Simulation summary

[DFT-r2SCAN] IrNi4Zr (space group F-43m, No. 216): Im ε_inter at ħω = 3 eV = 17, Im ε_inter at ħω = 5 eV = 9.1
[DFT-r2SCAN] Rh2Zn11 (space group I-43m): Im ε_inter at ħω = 0.5 eV = 48, Im ε_inter at ħω = 0.75 eV = 21, Im ε_inter at ħω = 1 eV = 12, Im ε_inter at ħω = 1.25 eV = 13, Im ε_inter at ħω = 1.5 eV = 24, Im ε_inter at ħω = 2 eV = 26
[DFT-r2SCAN] Sn2P (space group Cmcm): Im ε_inter at ħω = 0.5 eV = 61, Im ε_inter at ħω = 0.75 eV = 61, Im ε_inter at ħω = 1 eV = 68, Im ε_inter at ħω = 1.25 eV = 67, Im ε_inter at ħω = 1.5 eV = 47, Im ε_inter at ħω = 2 eV = 34
[DFT-r2SCAN] Ga4MgSc2Y (space group R-3m, No. 166): Im ε_inter at ħω = 0.5 eV = 60, Im ε_inter at ħω = 0.75 eV = 42, Im ε_inter at ħω = 1 eV = 32, Im ε_inter at ħω = 1.25 eV = 33, Im ε_inter at ħω = 1.5 eV = 25, Im ε_inter at ħω = 2 eV = 24
[DFT-r2SCAN] CrMgNO (space group P4/mmm, No. 123): Im ε_inter at ħω = 3 eV = 14, Im ε_inter at ħω = 5 eV = 3.7
[r²SCAN+rVV10] IrPt3S8 (space group R-3m, No. 166): Im ε_inter at ħω = 0.5 eV = 21, Im ε_inter at ħω = 0.75 eV = 9.9, Im ε_inter at ħω = 1 eV = 4.3, Im ε_inter at ħω = 1.25 eV = 4.4, Im ε_inter at ħω = 1.5 eV = 5.8, Im ε_inter at ħω = 2 eV = 7.2
[DFT-r2SCAN] CrFe2Rh (space group Pmm2, No. 25): Im ε_inter at ħω = 0.5 eV = 63, Im ε_inter at ħω = 0.75 eV = 58, Im ε_inter at ħω = 1 eV = 52, Im ε_inter at ħω = 1.25 eV = 40, Im ε_inter at ħω = 1.5 eV = 36, Im ε_inter at ħω = 2 eV = 30
[r²SCAN+rVV10] yttrium hypocarbide (Y2C) (space group P-3m1, No. 164): Im ε_inter at ħω = 0.5 eV = 27, Im ε_inter at ħω = 0.75 eV = 19, Im ε_inter at ħω = 1 eV = 11, Im ε_inter at ħω = 1.25 eV = 11, Im ε_inter at ħω = 1.5 eV = 11, Im ε_inter at ħω = 2 eV = 6.5